First-principles data

Q: What does r2SCAN+rVV10 give for a body-centered cubic Na(100)/B1 KF(100) junction (remark: this method failed a lab check: work of separation)?
A: The interface separation energy is 0.180 J m⁻².